Simulation summary

When Mg2CdAs2 in #156 is calculated with r2SCAN, the energy above the convex hull is 34 meV/atom, the crystal binding energy relative to isolated atoms is 2.60 eV per atom and the crystallographic density D_x is 4.75 g cm⁻³.
We ran r2SCAN on GdDyO2(OH)2 in #6 (remark: 4f levels left out) and found that its energy above the convex hull is 2 meV/atom, its crystallographic density D_x is 7.10 g cm⁻³ and its net magnetic moment excluding Dy 4f moments is 0.00 μB per formula unit.
When Ba2SrBN3 in #123 is calculated with r2SCAN, the energy above the convex hull is 11 meV/atom, the crystal binding energy relative to isolated atoms is 4.81 eV per atom and the crystallographic density D_x is 4.97 g cm⁻³.
When Li4VF7 in #216 is calculated with r2SCAN+U, the energy above the convex hull is 32 meV/atom and the crystallographic density D_x is 2.48 g cm⁻³.
When AsPSe3 in Ima2 is calculated with r2SCAN+rVV10, the energy above the convex hull is 177 meV/atom, the crystal binding energy relative to isolated atoms is 2.87 eV per atom and the crystallographic density D_x is 2.95 g cm⁻³.
When ZnVO(AsO4) in #62 is calculated with r2SCAN, the energy above the convex hull is 79 meV/atom, the crystal binding energy relative to isolated atoms is 4.76 eV per atom and the crystallographic density D_x is 4.37 g cm⁻³.
We ran r2SCAN+U on SrLaMnFeO6 in #51 and found that its energy above the convex hull is 20 meV/atom and its crystallographic density D_x is 6.21 g cm⁻³.
When Sr4SBr6 in #137 is calculated with r2SCAN+rVV10, the energy above the convex hull is 45 meV/atom, the crystal binding energy relative to isolated atoms is 4.19 eV per atom and the crystallographic density D_x is 3.86 g cm⁻³.
When CuMnTaO6 in #102 is calculated with r2SCAN+U, the energy above the convex hull is 85 meV/atom, the crystallographic density D_x is 7.11 g cm⁻³ and the formation energy per atom including spin-orbit coupling is -1.953 eV per atom.
We ran r2SCAN+rVV10 on RbBeBr3 in #12 and found that its energy above the convex hull is 0.0 meV/atom, its crystal binding energy relative to isolated atoms is 3.37 eV per atom and its crystallographic density D_x is 3.77 g cm⁻³.
We ran r2SCAN on Sr2HfGeO6 in #123 and found that its energy above the convex hull is 69 meV/atom, its crystal binding energy relative to isolated atoms is 6.11 eV per atom, its crystallographic density D_x is 6.90 g cm⁻³ and its formation energy per atom including spin-orbit coupling is -3.017 eV per atom.
We ran r2SCAN+U+rVV10 on TlMgFeCl5 in #15 and found that its energy above the convex hull is 61 meV/atom, its crystallographic density D_x is 3.74 g cm⁻³ and its formation energy per atom including spin-orbit coupling is -1.492 eV per atom.